DFT results

Calculations on Pt(001) on NaF(001) (rock salt structure) with r2SCAN+rVV10 (remark: this method failed a lab check: a work of adhesion's change between two substrates) yield a work of separation of 0.450 J/m², a work of adhesion (at most twice the metal's surface energy) of 0.452 J/m² and a contact angle of 145 degrees.
With r2SCAN+rVV10, we obtain for Ag (001)/tetragonal zirconia-structured ZrO2 (001) (remark: this method failed a lab check: a work of adhesion's change between two substrates) a work of separation of 0.72 J/m², a work of adhesion (at most twice the metal's surface energy) of 0.72 J/m² and a contact angle of 116 degrees. As measured, Ag on ZrO2 has a work of adhesion of 0.43 J/m² (liquid metal).
Calculations on Cu(001) on TaB(101) (CrB structure) with r2SCAN+rVV10 yield a work of separation of 3.80 J/m², a work of adhesion (at most twice the metal's surface energy) of 3.80 J/m², a contact angle of 28 degrees and a spacing of 1.47 Å.
Calculations on the Pnma Bi2S3 (100)/F-43m ZnS (110) interface with r2SCAN+rVV10 yield a work of separation of 0.412 J/m², a shortest distance across of 2.48 Å and an interface dipole of -0.599 eV.
With r2SCAN+rVV10, we obtain for the Pbcn W2C (101)/P6/mmm YSi2 (11-20) interface a work of separation of 3.55 J/m², a shortest distance across of 2.49 Å and a contact potential of 0.52 eV.
Calculations on Pnnm InS(010) on I4/mmm Bi2O2Te(103), fit 2 with r2SCAN+rVV10 yield a work of separation of 1.04 J/m², a shortest distance across of 2.22 Å and an interface dipole of 1.58 eV.
Calculations on the Pmc21 AlInN2 (010) [wurtzite (10-10)]/R-3c Ga2O3 (01-12) interface with r2SCAN+rVV10 yield a work of separation of 1.48 J/m², a shortest distance across of 1.96 Å and an interface dipole of -0.40 eV.
Calculations on Fm-3m ZrO2(110) on Pnma YCrO3(100) with r2SCAN+rVV10 yield a work of separation of 2.33 J/m², a shortest distance across of 2.05 Å and an interface dipole of -0.855 eV.
Calculations on the P63/mmc Lu (10-10)/P4mm BaTiO3 (100) interface with r2SCAN+rVV10 (remark: this method failed a lab check: work of separation) yield a work of separation of 2.81 J/m².
With r2SCAN+rVV10, we obtain for P63/mmc MoS2(0001) on P21/m PbTi3O7(001) a work of separation of 0.30 J/m², a shortest distance across of 2.79 Å and an interface dipole of -0.14 eV.
With r2SCAN+rVV10, we obtain for Fm-3m HgF2(110) on Cmm2 V2MoO8(010) a work of separation of 1.16 J/m², a shortest distance across of 1.88 Å and an interface dipole of -0.51 eV.
With r2SCAN+rVV10, we obtain for P-3m1 Sm2O2S(01-11) on P63mc GaN(11-20) a work of separation of 1.41 J/m², a shortest distance across of 1.93 Å and an interface dipole of -1.16 eV.
Calculations on the Fm-3m TiN (100)/Fm-3m CdF2 (110) interface with r2SCAN+rVV10 (remark: this method failed a lab check: work of separation) yield a work of separation of 1.47 J/m².
With r2SCAN+rVV10, we obtain for P63/mmc AuSn(10-10) on P21/c As2S3(010) (remark: this method failed a lab check: work of separation) a work of separation of 0.45 J/m².
Calculations on the R-3m RbTbS2 (0001)/Pm-3m SrTiO3 (110) interface with r2SCAN+rVV10 yield a work of separation of 0.276 J/m², a shortest distance across of 3.02 Å and an interface dipole of -2.04 eV.
Calculations on Fm-3m Cs2PtCl6(100) on C2/c BiVO4(010) with r2SCAN+rVV10 yield a work of separation of 0.199 J/m², a shortest distance across of 3.08 Å and an interface dipole of -0.440 eV.
Calculations on the P63/mmc Ti2InN (10-10)/Cmc21 Ag2GeS3 (100) interface with r2SCAN+rVV10 (remark: this method failed a lab check: work of separation) yield a work of separation of 1.14 J/m².
Calculations on the P63mc CdSe (0001)A/Fm-3m Mg2Si (111) interface with r2SCAN+rVV10 yield a work of separation of 1.11 J/m², a shortest distance across of 2.59 Å and an interface dipole of 1.30 eV.
Calculations on the Im-3m Na (110)/P2/c GdTaO4 (001) interface with r2SCAN+rVV10 (remark: this method failed a lab check: work of separation) yield a work of separation of 0.567 J/m².
With r2SCAN+rVV10, we obtain for the P-421c Pd4S (001)/Fm-3m Cu (100) interface a work of separation of 3.60 J/m², a shortest distance across of 2.45 Å and a contact potential of 0.14 eV.
Calculations on the Fm-3m Ir (111)/F-43m CdS (111)A interface with r2SCAN+rVV10 (remark: this method failed a lab check: work of separation) yield a work of separation of 2.04 J/m².
With r2SCAN+rVV10, we obtain for the C2/c Y2SiO5 (10-1)/I41/amd ScVO4 (100) interface a work of separation of 1.33 J/m², a shortest distance across of 2.16 Å and an interface dipole of -1.31 eV.
With r2SCAN+rVV10, we obtain for the I4/mcm CoSn2 (110)/Cmcm HfGe2 (010) interface a work of separation of 2.16 J/m², a shortest distance across of 2.49 Å and a contact potential of 0.64 eV.
Calculations on I4/mmm TiH2(112) on Fm-3m TiC(100) with r2SCAN+rVV10 yield a work of separation of 2.98 J/m², a shortest distance across of 2.05 Å and a contact potential of -1.20 eV.